{"compound": "(0 0 1) NpSb surface", "space_group": "Fm-3m", "system": "12.2 Å thick layer", "method": "r2SCAN", "net spin moment [μ_B/atom]": 2.0}
{"compound": "CsNaPtAs2", "space_group": "Cmcm", "method": "r²SCAN+rVV10", "ΔE(VB1–VB2) [eV]": 1.15}
{"compound": "IrMnSrAs2", "space_group": "I-4m2", "method": "r2SCAN", "g(E_F) [per eV per atom]": 0.44}
{"compound": "GeBr2Cl2", "space_group": "F-43m", "method": "r²SCAN+D4", "atomic volume [A^3/atom]": 34}